Compound, Space group, Theory, Result, measured
Hf₂N₂O, "P1, #1", r2SCAN, hull distance 1 meV atom⁻¹; cohesion energy 7.50 eV atom⁻¹; ρ 10.49 g cm⁻³; formation energy per atom including spin-orbit coupling -2.462 eV atom⁻¹, -
Co₃Mn₃O₁₆Sb₂, "P1, #1", r2SCAN+U, hull distance 85 meV atom⁻¹; ρ 5.53 g cm⁻³; formation energy per atom including spin-orbit coupling -1.468 eV atom⁻¹, -
GeS₄Zn₂, "I-42m, #121", r2SCAN, hull distance 7 meV atom⁻¹; cohesion energy 3.39 eV atom⁻¹; ρ 3.70 g cm⁻³, -
CsRbHgBr4, P21/m, r2SCAN+rVV10, hull distance 7 meV atom⁻¹; cohesion energy 2.59 eV atom⁻¹; ρ 4.70 g cm⁻³; formation energy per atom including spin-orbit coupling -1.411 eV atom⁻¹, -
CoMg₃₀O₃₂Sn, "P4/mmm, #123", r2SCAN+U, hull distance 71 meV atom⁻¹; ρ 3.84 g cm⁻³; formation energy per atom including spin-orbit coupling -2.879 eV atom⁻¹, -
KInSiSe2S, C2/m, r2SCAN+rVV10, hull distance 87 meV atom⁻¹; cohesion energy 3.66 eV atom⁻¹; ρ 3.68 g cm⁻³, -
CuSnTe₃Y, "Pnma, #62", r2SCAN+rVV10, hull distance 46 meV atom⁻¹; cohesion energy 4.01 eV atom⁻¹; ρ 6.41 g cm⁻³; formation energy per atom including spin-orbit coupling -0.757 eV atom⁻¹, -
Bi₂FeHf₂Ni, "I-42d, #122", r2SCAN, hull distance 69 meV atom⁻¹; cohesion energy 4.67 eV atom⁻¹; ρ 12.53 g cm⁻³; formation energy per atom including spin-orbit coupling -0.187 eV atom⁻¹, -
B₃Li₆O₉Y, "P2₁/c, #14", r2SCAN, hull distance 5 meV atom⁻¹; cohesion energy 5.71 eV atom⁻¹; ρ 2.73 g cm⁻³, -
Ce2(CN2)NCl, Cmmm, r2SCAN, hull distance 0.0 meV atom⁻¹; cohesion energy 6.01 eV atom⁻¹; ρ 5.01 g cm⁻³, -
Ba₂Br₈CsY, "P2/m, #10", r2SCAN+rVV10, hull distance 93 meV atom⁻¹; cohesion energy 4.05 eV atom⁻¹; ρ 4.18 g cm⁻³, -
B₂Se₆Sr₃, "C2/c, #15", r2SCAN+rVV10, hull distance 16 meV atom⁻¹; cohesion energy 4.53 eV atom⁻¹; ρ 4.39 g cm⁻³, -
Cl₃Tl, "C2/m, #12", r2SCAN+rVV10, hull distance 0.0 meV atom⁻¹; cohesion energy 2.51 eV atom⁻¹; ρ 4.66 g cm⁻³; formation energy per atom including spin-orbit coupling -0.917 eV atom⁻¹, "cohesive energy 209 kcal/mol (298 K), density 4.7 g/cm³ (298 K), formation enthalpy -315 kJ/mol (YCl3 type)"
BaCoO2Cl, Cmcm, r2SCAN+U, hull distance 18 meV atom⁻¹; ρ 4.23 g cm⁻³, -
CH₃CsN₂O, "P2₁2₁2₁, #19", r2SCAN+rVV10, hull distance 4 meV atom⁻¹; cohesion energy 4.24 eV atom⁻¹; ρ 3.16 g cm⁻³, -
Li₂O₄Pu, "Pnma, #62", r2SCAN+U, hull distance 14 meV atom⁻¹; ρ 6.71 g cm⁻³, -